trigonal SrMg₂InSn₂ [P-3m1, trigonal] was studied in DFT (r2SCAN), where its shear modulus equals 8.8 GPa, its Young's modulus equals 24.5 GPa, its Poisson ratio equals 0.39, its density equals 4.93 g/cm³, its hydrostatic bulk modulus equals 36.5 GPa and its universal anisotropy index equals 48.

CdUO4 [R-3m] was studied in DFT (r2SCAN), where its shear modulus equals 49.9 GPa, its Young's modulus equals 136 GPa, its Poisson ratio equals 0.37, its density equals 9.12 g/cm³, its hydrostatic bulk modulus equals 169 GPa and its universal anisotropy index equals 1.2.